Ga₂SeS (space group P3m1) (+1.5% axial strain in the [11̄00] direction) was studied in rVV10, where its minimum optical phonon frequency ω_min at the Γ point (imaginary modes negative) equals 20.71 cm⁻¹.
Sc₂Co₃Al (space group R3̄m) was studied in PET-OMat-S (machine-learned potential), where its minimum optical phonon frequency ω_min at the Γ point (imaginary modes negative) equals 84.56 cm⁻¹.
Within HSE03, Mg4CuGa (space group I422) is found to have a minimum optical phonon frequency ω_min at the Γ point (imaginary modes negative) of 116.4 cm⁻¹.
K₂RbOBr (space group P4/mmm) was studied in r²SCAN, where its minimum optical phonon frequency ω_min at the Γ point (imaginary modes negative) equals 31.69 cm⁻¹.
Within r²SCAN, SrCaAuSb (space group F4̄3m) (+1.5% strain along [100], no Poisson relaxation) is found to have a minimum optical phonon frequency ω_min at the Γ point (imaginary modes negative) of 38.88 cm⁻¹.
HgNi (space group Pm3̄m) (biaxially strained by -1.5% in the (001) plane) was studied in GGA-PBEsol, where its minimum optical phonon frequency ω_min at the Γ point (imaginary modes negative) equals 182.3 cm⁻¹.
BaGa₂Sb (space group P4mm) was studied in GGA-PBEsol, where its minimum optical phonon frequency ω_min at the Γ point (imaginary modes negative) equals 66.61 cm⁻¹.
Zn₇STe₆ (space group I4̄m2) was studied in PET-OMat-S (machine-learned potential), where its minimum optical phonon frequency ω_min at the Γ point (imaginary modes negative) equals 32.29 cm⁻¹.
Within r²SCAN, BaIrSiO₆ (space group P312) (+1% axial strain in the [112̄0] direction) is found to have a minimum optical phonon frequency ω_min at the Γ point (imaginary modes negative) of 87.12 cm⁻¹.
Within r²SCAN, tetragonal barium dioxide (+1.5% strain along [001], no Poisson relaxation) is found to have a minimum optical phonon frequency ω_min at the Γ point (imaginary modes negative) of 156.0 cm⁻¹, an average ε_∞ of 3.326, a direction-averaged n(0) of 1.824 and a Δn (n_e − n_o) of 0.047. Experiment gives unstrained BaO2 (I4/mmm) a refractive index of 1.85 (at 589 nm, greatest principal value).
Sn2PbSi5 (space group P-42m) (on the lattice of Sn2GeSi5) was studied in HISS, where its minimum optical phonon frequency ω_min at the Γ point (imaginary modes negative) equals 56.57 cm⁻¹.
Within r²SCAN, Sr3GeO5 (space group P-43m) is found to have a minimum optical phonon frequency ω_min at the Γ point (imaginary modes negative) of 93.61 cm⁻¹.